Calculated properties

Formula & Symmetry & Functional & Remark & Result & observed \\
\hline
tetragonal Sr₂CuF₆ & No. 139 & DFT-r2SCAN & - & convex hull distance ΔE_hull 79 meV per atom; atomization energy per atom 4.79 eV atom⁻¹; mass per unit volume 4.86 g cm⁻³ & Sr2CuF6 (P-4b2): density 4.36 g/cm³ (X-ray density, X-ray powder diffraction) \\
trigonal RaZnO₂ & No. 152 & DFT-r2SCAN & - & convex hull distance ΔE_hull 0.0 meV per atom; atomization energy per atom 4.31 eV atom⁻¹; mass per unit volume 7.57 g cm⁻³; formation energy per atom including spin-orbit coupling -2.161 eV atom⁻¹ & - \\
U3F12·H2O & Cm & r2SCAN+U & - & convex hull distance ΔE_hull 0.0 meV per atom; mass per unit volume 6.63 g cm⁻³ & - \\
monoclinic TlFe₂PdBr₈ & No. 8 & r2SCAN+U+rVV10 & - & convex hull distance ΔE_hull 98 meV per atom; mass per unit volume 4.86 g cm⁻³; formation energy per atom including spin-orbit coupling -0.598 eV atom⁻¹ & - \\
corundum-type rhodium(III) oxide & - & DFT-r2SCAN & - & convex hull distance ΔE_hull 7 meV per atom; atomization energy per atom 4.77 eV atom⁻¹; mass per unit volume 7.97 g cm⁻³ & density 8.2 g/cm³ (rhombohedral) \\
monoclinic LiPr₂RuO₆ & No. 14 & DFT-r2SCAN & 4f levels left out & convex hull distance ΔE_hull 0.0 meV per atom; mass per unit volume 6.63 g cm⁻³; M_tot (excl. 4f) 0.00 μB per formula unit & - \\
monoclinic C₉H₁₉O₄PSi & No. 4 & r2SCAN+rVV10 & - & convex hull distance ΔE_hull 270 meV per atom; atomization energy per atom 4.30 eV atom⁻¹; mass per unit volume 1.32 g cm⁻³ & - \\
orthorhombic CaMnOSe & No. 62 & DFT-r2SCAN & - & convex hull distance ΔE_hull 0.0 meV per atom; atomization energy per atom 4.79 eV atom⁻¹; mass per unit volume 4.04 g cm⁻³ & - \\